| Compound | Space group | Theory | Result |
|---|---|---|---|
| InY₃P | Pnma | r2SCAN+rVV10 | energy above the hull (EAH) 20 meV/atom; cohesive energy (E_coh) 4.88 eV per atom; N(EF) 0.57 per eV per atom; unrenormalised electronic heat capacity coefficient 6.70 mJ/(mol K²); mass density 5.10 g/cm³ |
| LaSc3Au2 | Pmc21 | DFT-r2SCAN | energy above the hull (EAH) 62 meV/atom; cohesive energy (E_coh) 4.45 eV per atom; N(EF) 0.84 per eV per atom; unrenormalised electronic heat capacity coefficient 11.94 mJ/(mol K²); mass density 7.83 g/cm³; formation enthalpy with spin-orbit coupling -0.680 eV per atom |
| Sr2Au3Ga4Sb | P-4m2 | DFT-r2SCAN | energy above the hull (EAH) 68 meV/atom; cohesive energy (E_coh) 3.36 eV per atom; N(EF) 0.31 per eV per atom; unrenormalised electronic heat capacity coefficient 7.4 mJ/(mol K²); mass density 8.68 g/cm³; formation enthalpy with spin-orbit coupling -0.601 eV per atom |
| ordered IrGa₀.₂Al₀.₈ | P4/mmm | DFT-r2SCAN | energy above the hull (EAH) 5 meV/atom; cohesive energy (E_coh) 6.20 eV per atom; N(EF) 0.21 per eV per atom; unrenormalised electronic heat capacity coefficient 0.96 mJ/(mol K²); mass density 14.02 g/cm³; formation enthalpy with spin-orbit coupling -0.885 eV per atom |
| CrIr₂Ge | I4/mmm | DFT-r2SCAN | energy above the hull (EAH) 12 meV/atom; cohesive energy (E_coh) 5.69 eV per atom; N(EF) 0.28 per eV per atom; unrenormalised electronic heat capacity coefficient 2.68 mJ/(mol K²); mass density 15.27 g/cm³; formation enthalpy with spin-orbit coupling -0.263 eV per atom |
| Nb₁₀Si₆B | P3̄1m | DFT-r2SCAN | energy above the hull (EAH) 0.0 meV/atom; cohesive energy (E_coh) 6.54 eV per atom; N(EF) 0.39 per eV per atom; unrenormalised electronic heat capacity coefficient 15.6 mJ/(mol K²); mass density 7.01 g/cm³ |
| PtMgP | Pmc2₁ | DFT-r2SCAN | energy above the hull (EAH) 54 meV/atom; cohesive energy (E_coh) 4.39 eV per atom; N(EF) 0.17 per eV per atom; unrenormalised electronic heat capacity coefficient 1.20 mJ/(mol K²); mass density 8.14 g/cm³; formation enthalpy with spin-orbit coupling -0.780 eV per atom |
| VO₂Te | C2/m | r2SCAN+U+rVV10 | energy above the hull (EAH) 303 meV/atom; N(EF) 0.30 per eV per atom; unrenormalised electronic heat capacity coefficient 2.80 mJ/(mol K²); mass density 5.45 g/cm³; formation enthalpy with spin-orbit coupling -1.556 eV per atom |
| Ca4MgPd5 | P4/mmm | DFT-r2SCAN | energy above the hull (EAH) 36 meV/atom; cohesive energy (E_coh) 3.70 eV per atom; N(EF) 0.34 per eV per atom; unrenormalised electronic heat capacity coefficient 8.0 mJ/(mol K²); mass density 5.85 g/cm³ |
| Al₃AgGd₂ | R3̄m | DFT-r2SCAN | energy above the hull (EAH) 0.0 meV/atom; cohesive energy (E_coh) 4.11 eV per atom; N(EF) 0.49 per eV per atom; unrenormalised electronic heat capacity coefficient 7.02 mJ/(mol K²); mass density 6.78 g/cm³ |
| CuAg2Zn9 | P-1 | DFT-r2SCAN | energy above the hull (EAH) 63 meV/atom; cohesive energy (E_coh) 1.90 eV per atom; N(EF) 0.21 per eV per atom; unrenormalised electronic heat capacity coefficient 6.0 mJ/(mol K²); mass density 8.08 g/cm³ |
| BiCo₂Ho₅ | I4/mcm | DFT-r2SCAN | energy above the hull (EAH) 51 meV/atom; N(EF) 0.59 per eV per atom; unrenormalised electronic heat capacity coefficient 11.04 mJ/(mol K²); mass density 9.85 g/cm³; total magnetic moment without the 4f contribution 0.00 μB per formula unit; formation enthalpy with spin-orbit coupling -0.341 eV per atom |
| Ba2AgIn7 | P-4m2 | DFT-r2SCAN | energy above the hull (EAH) 13 meV/atom; cohesive energy (E_coh) 2.85 eV per atom; N(EF) 0.31 per eV per atom; unrenormalised electronic heat capacity coefficient 7.2 mJ/(mol K²); mass density 6.71 g/cm³ |
| Sc2Ag4In | R-3m | DFT-r2SCAN | energy above the hull (EAH) 77 meV/atom; cohesive energy (E_coh) 3.37 eV per atom; N(EF) 0.45 per eV per atom; unrenormalised electronic heat capacity coefficient 7.42 mJ/(mol K²); mass density 7.84 g/cm³ |
| Al₂Au₁₀Ba | Fmmm | DFT-r2SCAN | energy above the hull (EAH) 18 meV/atom; cohesive energy (E_coh) 3.71 eV per atom; N(EF) 0.23 per eV per atom; unrenormalised electronic heat capacity coefficient 7.2 mJ/(mol K²); mass density 14.23 g/cm³; formation enthalpy with spin-orbit coupling -0.369 eV per atom |
| SnCo₄Ti | F4̄3m | DFT-r2SCAN | energy above the hull (EAH) 133 meV/atom; cohesive energy (E_coh) 4.59 eV per atom; N(EF) 0.91 per eV per atom; unrenormalised electronic heat capacity coefficient 12.84 mJ/(mol K²); mass density 8.48 g/cm³; formation enthalpy with spin-orbit coupling -0.116 eV per atom |